orthorhombic ScMgAuSn (space group Pmmm, no. 47) / HSE06 hybrid DFT / theoretical energy band gap 0.0 eV